Computed values

At the r2SCAN+rVV10 level, modderite (CoAs) shows a conventional cell volume (8 atoms) of 104.6 Å³.

At the MACE-MPA-0 (machine-learned potential) level, HfNb3C4 (Pmmn) shows a conventional cell volume (16 atoms) of 185.5 Å³ and a volume per atom of 11.59 Å³.

At the LDA level, CaB$_{6}$ (Pm$\bar{3}$m, cubic) shows a conventional cell volume of 68.53 Å³, a number of atoms in the cell of 7 and a volume per atom of 9.789 Å³.

According to MACE-MPA-0+D3(BJ) (machine-learned potential), Cd4SeTe3 (Pm) has a conventional cell volume of 267.7 Å³ and a number of formula units Z of 1.

According to MACE-MPA-0 (machine-learned potential), WCu3Ni4 (I4/mmm) has a conventional cell volume of 191.2 Å³ and a number of formula units Z of 2.

At the r2SCAN+rVV10 level, Ac$_{2}$GeI$_{2}$ (R$\bar{3}$m, rhombohedral) shows a conventional cell volume (hexagonal axes) of 618.4 Å³ and a number of formula units Z of 3.

According to HSE06, LaPd$_{2}$Zn$_{2}$ (I4/mmm, tetragonal) has a conventional cell volume (10 atoms) of 196.9 Å³.

According to PBEsol, Ag$_{3}$Br$_{2}$Cl$_{2}$ (P$\bar{1}$, triclinic) has a conventional cell volume of 164.6 Å³ and a number of atoms in the cell of 7.

According to PBEsol, Cd3ZnSeTe3 (R3m) has a conventional cell volume (hexagonal axes) of 743.9 Å³ and a number of formula units Z of 3.

According to MS-B86bl, Zr$_{4}$TaNbSi$_{4}$ (P4/m, tetragonal) has a conventional cell volume of 176.5 Å³ and a number of formula units Z of 1.

According to r²SCAN, Cu$_{3}$Ga (Pmmn, orthorhombic) has a conventional cell volume of 96.88 Å³ and a number of atoms in the cell of 8.

According to WC, ScInN$_{2}$ (P$\bar{1}$, triclinic) has a conventional cell volume of 193.4 Å³ and a number of formula units Z of 4.

At the PET-MAD-S 1.6 (machine-learned potential) level, Ba$_{3}$Hf$_{3}$Al$_{2}$ (P$\bar{4}$m2, tetragonal) shows a conventional cell volume of 236.7 Å³ and a number of atoms in the cell of 8.

At the r2SCAN+rVV10 level, InAlS$_{2}$ (I4/mcm, tetragonal) shows a conventional cell volume of 363.5 Å³, a number of atoms in the cell of 16 and a volume per atom of 22.72 Å³.

At the PBEsol level, SnSi$_{4}$GeC$_{4}$ (Cm, monoclinic) shows a conventional cell volume of 259.8 Å³ and a number of atoms in the cell of 20.

At the r²SCAN level, Mn$_{2}$FeBe (Imm2, orthorhombic) shows a conventional cell volume (8 atoms) of 93.52 Å³.

According to AM05, orthorhombic PrScO$_{3}$ has a conventional cell volume of 258.8 Å³ and a number of atoms in the cell of 20.

At the r²SCAN level, Na$_{2}$SnSiO$_{5}$ (P4/nmm, tetragonal) shows a conventional cell volume of 221.6 Å³, a number of formula units Z of 2 and a volume per atom of 12.31 Å³.

According to r2SCAN+rVV10, K$_{2}$FeSbSe$_{4}$ (P$\bar{1}$, triclinic) has a conventional cell volume (Z = 2) of 473.1 Å³ and a volume per atom of 29.57 Å³.

At the PBE level, SrFI (P6$_{3}$/mmc, hexagonal) shows a conventional cell volume (Z = 2) of 162.2 Å³.

According to rev-vdW-DF2, TeSe2 (P21) has a conventional cell volume (6 atoms) of 179.5 Å³ and a volume per atom of 29.91 Å³.

At the PBE+U level, Li$_{4}$TiV$_{3}$O$_{10}$ (P$\bar{4}$m2, tetragonal) shows a conventional cell volume (Z = 1) of 206.1 Å³.

According to PET-OMat-S (machine-learned potential), BeTe (P4$_{2}$/mnm, tetragonal) has a conventional cell volume (Z = 4) of 191.3 Å³ and a volume per atom of 23.91 Å³.

At the BEEF-vdW level, NiIr3Ga4 (Im-3m) shows a conventional cell volume of 225.6 Å³ and a number of formula units Z of 2.